Simulation summary

rutile tungsten dioxide by OFR2 => cell volume V (6 atoms) 66.25 Å³
FrAlS2 [C2/c] by r²SCAN => cell volume V (16 atoms) 521.3 Å³
W3NbSe2Te6 [Pm] by PBE+D3(BJ) => cell volume V (Z = 1) 285.1 Å³
C12H18Cd2Cl4N6Te2 [P-1] by rVV10 => cell volume V (Z = 1) 564.4 Å³
B2H5Cl [P2_1] by r²SCAN+rVV10 => cell volume V 196.5 Å³, number of atoms in the cell 16
rhombohedral molybdenum disulfide by vdW-DF3-opt2 => cell volume V (hexagonal axes, 9 atoms) 159.2 Å³
Zr2TiN2 [C2/m] by r²SCAN => cell volume V (Z = 4) 270.0 Å³, volume per atom 13.50 Å³
Sr2SeTe [R3m] by PBEsol+D3(BJ) => cell volume V (hexagonal axes) 519.4 Å³, number of formula units Z 3, volume per atom 43.28 Å³
Sc3Si4Bi3 [P2/m] by r²SCAN+rVV10 => cell volume V (80 atoms) 1833 Å³, volume per atom 22.91 Å³
MoWO5 [Cmcm] by GGA-PBEsol => cell volume V (Z = 4) 493.0 Å³
InCu [Pmma] by r²SCAN+rVV10 => cell volume V (Z = 2) 67.30 Å³, volume per atom 16.83 Å³
Cu2SeSO8 [Amm2] by GGA-PBEsol => cell volume V 274.7 Å³, number of atoms in the cell 24, volume per atom 11.45 Å³
YAgTeS [Cmm2] by PET-OMat-S (machine-learned potential) => cell volume V 409.4 Å³, number of atoms in the cell 16
Cs2SrCdBiAs [Pmc2_1] by PBE0 => cell volume V (12 atoms) 442.0 Å³, volume per atom 36.83 Å³
CsLiTeBr4Cl2 [C2] by DFT-LDA => cell volume V 600.4 Å³, number of formula units Z 2, volume per atom 33.35 Å³
Hf2RuZn [P4/mmm] by HSE => cell volume V (4 atoms) 69.83 Å³